DFT results

With r2SCAN+rVV10, we obtain for C₅H₅N₅ (P2₁/c) a conduction-band effective mass of 3.50 m0.